DFT results

With DFT-r2SCAN, we obtain for Ti2GaGe3 in Amm2 (remark: −1.66 eV on another face) an energy of fluorine adsorption with the regularized-restored SCAN (r²SCAN) functional of -1.004 eV.

With PET-MAD-S 1.6 (machine-learned potential), we obtain for CaSrGaSi in Amm2 (remark: without LO-TO splitting) a highest Γ-point phonon frequency of 273 1/cm.

With DFT-r2SCAN, we obtain for Ti8C3N in P63mc a K0 of 164 GPa.

Calculations on Sr4CuAuAs2 in P4/mmm with DFT-HSE06 yield a volume of 27 Å^3/atom.

With DFT-r2SCAN, we obtain for Cr2Rh in Fd-3m a shear modulus of 129 GPa, a Young's modulus (Y) of 335 GPa, a Poisson's ratio of 0.29, a density ρ of 9.44 g/cc, a bulk modulus −V(∂P/∂V) of 271 GPa and a universal anisotropy index (5G_V/GR + KV/KR − 6) of 0.11.

Calculations on In2Te5(I) with r2SCAN+rVV10 with the gap of HSE06, with independent particles yield a largest principal refractive index in the long-wavelength limit of 3.78 and a Wemple–DiDomenico oscillator energy of 2.9 eV.

With DFT-r2SCAN, we obtain for MgInBr2Cl in P4/mmm a volume of 28 Å^3/atom.

With DFT-r2SCAN, we obtain for ScInGa2N4 in C2/m a density ρ of 6.902 g/cc, an average nearest-neighbor distance of 2.160 angstrom, a lattice parameter a of 10.31 angstrom, a lattice parameter b of 3.134 angstrom, a length of lattice vector c of 5.372 angstrom and an angle between the a and c axes of the conventional cell of 100.0 °.

Calculations on LaIrSi2 in Cmcm with DFT-r2SCAN yield a ρ × λ (worst axis) of 46.5 ×10⁻¹⁶ Ω m².

Measurements on SrCl2 (Fm-3m) find a shear modulus of 14.41 GPa (fluorite, 298 K, Hill average of single-crystal constants, Brillouin scattering elastic constants), a Poisson's ratio of 0.313 (fluorite, 300 K, Hill average of single-crystal constants, pulse ultrasonic elastic constants), a C11 of 70.2 GPa and a C12 of 16.4 GPa. With optB86b-vdW, we obtain for fluorite-type SrCl2 in Fm-3m an isotropic modulus of rigidity of 14.6 GPa, a Young's modulus (isotropic average) of 38.8 GPa, a ν_iso of 0.331, a single-crystal elastic constant C11 of 73.9 GPa, a single-crystal elastic constant C12 of 20.4 GPa and a single-crystal elastic constant C13 of 20.4 GPa.

Calculations on Sr2ZnCuAs2 in P-6m2 with SCAN yield an electronic DOS in a window of about ±0.2 eV centered on the Fermi energy of 0.396 states/eV per atom.

Calculations on the neutral Ti vacancy (V_Ti) (6-fold site) in Ti3InN2 in P63/mmc (48-atom simulation cell) with OFR2 yield an electronic DOS in a window of about ±0.4 eV centered on the Fermi energy of 0.511 states/eV per atom.